Calculated properties

Task: estimate the HSE06 result for orthorhombic Cu1 K2 Se4 Ta1 (space group Fddd).
Answer: calculated band gap 2.88 eV

Task: estimate the LDA result for hexagonal NiTe (nickel(II) telluride) (space group P6_3/mmc) (on the lattice of PdTe).
Answer: calculated band gap 0.00 eV

Q: What does revTPSS give for rock-salt magnesium sulfide (at 15 GPa)?
A: The calculated band gap is 3.32 eV.

Q: What does PBEsol give for InSb (space group P4/mmm)?
A: The calculated band gap is 0.00 eV.
Experiment gives InSb (ZnS type, F-43m) a band gap of 0.17 eV (298 K).